First-principles data

AgMo on amorphous HfSiO4 by r2SCAN with HSE06 band edges (remark: a learned potential made the glass; doubtful) -> p-type Schottky barrier height 4.75 eV